Computed values

Q: What does r²SCAN give for Lu3InO6 (R3, No. 146)?
A: The magnetic moment is 0.00 μB/formula unit.

Q: What does r²SCAN give for TaCrMnSi6 (I4mm, No. 107)?
A: The total moment μ_tot is 0.00 μB per formula unit.